Computed values

| formula | symmetry | case | theory | remark | effective mass of electrons [m0] |
|---|---|---|---|---|---|
| SrPb₂SnTe₃S | No. 6 | -1% uniaxial strain along [100] | DFT-PBEsol | doubtful | 0.20 |